strontium zinc tin nitride Sr₂Zn₂SnN₄ [No. 166] by r2SCAN → cell volume V (hexagonal axes, Z = 3) 374.2 Å³, volume per atom 13.86 Å³
potassium lead tantalum oxide K₂PbTa₂O₇ [No. 139] by r2SCAN → cell volume V (Z = 2) 347.6 Å³
C₂Si₂TaTi₃ [No. 25] by PET-OMat-S (machine-learned potential) → cell volume V (Z = 1) 111.0 Å³, volume per atom 13.88 Å³
PdPtGe2S6 [Cm] by rev-vdW-DF2 → cell volume V (Z = 2) 430.3 Å³, volume per atom 21.51 Å³
PtRhSBr5 [P-1] by r2SCAN+rVV10 → cell volume V 401.6 Å³, number of formula units Z 2
BiFTe [No. 166] by rev-vdW-DF2 → cell volume V (hexagonal axes, Z = 6) 478.4 Å³
BaZnIn4 [Cmcm] by r2SCAN → cell volume V (24 atoms) 649.1 Å³
indium aluminum phosphide InAl₂P₃ [No. 156] by r2SCAN+rVV10 → cell volume V (6 atoms) 108.5 Å³, volume per atom 18.08 Å³